Calculated properties

Q: What does r2SCAN+rVV10 give for Zr2Ag [I4/mmm, #139]?
A: The total magnetic moment per formula unit is 0.00 μB.

Task: estimate the r²SCAN result for LuCu [Pm-3m].
Answer: magnetic moment 0.00 μB/formula unit

Task: estimate the r²SCAN result for Ni3Pt7 [C2/m, #12].
Answer: net magnetic moment 4.86 μB per formula unit

Task: estimate the r²SCAN result for Ti3MnSb2 [P4/nmm].
Answer: net moment per formula unit 0.00 μB

Q: What does GGA-PBE give for Hf2Ta2Fe2C [I-4m2]?
A: The total magnetic moment is 0.01 μB per formula unit.

Q: What does r²SCAN give for MgFeIr [P4mm, #99]?
A: The net magnetic moment is 0.00 μB per formula unit.

Task: estimate the GGA-PBE result for rutile MoO2 [P4_2/mnm, #136].
Answer: total spin moment 2.00 μB/formula unit

Q: What does r²SCAN give for NaAlTiO4 [P-6]?
A: The total spin moment is 0.00 μB/formula unit.